Computed values

amorphous boron calcium oxynitride (Ca/(B+Ca) = 0.37, N/(N+O) = 0.24) | r2SCAN+rVV10 (remark: a learned potential made the glass) | average B Born effective charge Z* 2.03 e | average Ca Born effective charge Z* 2.38 e | average N Born effective charge Z* -2.04 e | average O Born effective charge Z* -1.78 e
a-Si-N-C-H (29 at.% N, 8 at.% C and 5 at.% H, balance Si, ρ = 2.353 g/cm³) | r2SCAN+rVV10 (remark: a learned potential made the glass) | average C Born effective charge Z* -2.67 e | average H Born effective charge Z* -0.56 e | average N Born effective charge Z* -2.99 e | average Si Born effective charge Z* 1.91 e
amorphous Si70La25Zr5 oxide | r2SCAN+rVV10 (remark: a learned potential made the glass) | average La Born effective charge Z* 3.93 e | average O Born effective charge Z* -1.87 e | average Si Born effective charge Z* 3.29 e | average Zr Born effective charge Z* 4.60 e
a-Ge0.05P0.15Te0.45Se0.35 | r2SCAN+rVV10 (remark: a learned potential made the glass) | average Ge Born effective charge Z* 2.63 e | average P Born effective charge Z* 1.08 e | average Se Born effective charge Z* -1.34 e | average Te Born effective charge Z* 0.43 e
a-Ta0.5Bi0.3Ti0.2O2.1 | r2SCAN+rVV10 (remark: a learned potential made the glass) | average Bi Born effective charge Z* 4.45 e | average O Born effective charge Z* -2.58 e | average Ta Born effective charge Z* 6.16 e | average Ti Born effective charge Z* 5.04 e
amorphous Ge35Sb14Se51 | r2SCAN+rVV10 (remark: a learned potential made the glass) | average Ge Born effective charge Z* 2.10 e | average Sb Born effective charge Z* 1.95 e | average Se Born effective charge Z* -1.92 e
a-Al0.72Sr0.28O1.36 | r2SCAN+rVV10 (remark: a learned potential made the glass) | average Al Born effective charge Z* 2.58 e | average O Born effective charge Z* -1.87 e | average Sr Born effective charge Z* 2.43 e
a-Si0.62Na0.2Li0.18O1.43 | r2SCAN+rVV10 (remark: a learned potential made the glass) | average Li Born effective charge Z* 1.02 e | average Na Born effective charge Z* 1.08 e | average O Born effective charge Z* -1.61 e | average Si Born effective charge Z* 3.07 e
amorphous silicon aluminum oxynitride (Al/(Si+Al) = 0.11, N/(N+O) = 0.39) | r2SCAN+rVV10 (remark: a learned potential made the glass) | average Al Born effective charge Z* 2.76 e | average N Born effective charge Z* -2.16 e | average O Born effective charge Z* -1.82 e | average Si Born effective charge Z* 3.23 e
a-Zr0.81Ta0.19O2.1 | r2SCAN+rVV10 (remark: a learned potential made the glass) | average O Born effective charge Z* -2.59 e | average Ta Born effective charge Z* 6.05 e | average Zr Born effective charge Z* 5.25 e
a-Si0.44Ta0.32Zr0.24O2.16 | r2SCAN+rVV10 (remark: a learned potential made the glass) | average O Born effective charge Z* -2.08 e | average Si Born effective charge Z* 3.67 e | average Ta Born effective charge Z* 5.38 e | average Zr Born effective charge Z* 4.91 e
amorphous hafnium lanthanum silicon oxynitride (La/(Hf+La+Si) = 0.39, Si/(Hf+La+Si) = 0.11, N/(N+O) = 0.13) | r2SCAN+rVV10 (remark: a learned potential made the glass) | average Hf Born effective charge Z* 4.65 e | average La Born effective charge Z* 4.20 e | average N Born effective charge Z* -2.95 e | average O Born effective charge Z* -2.48 e | average Si Born effective charge Z* 3.34 e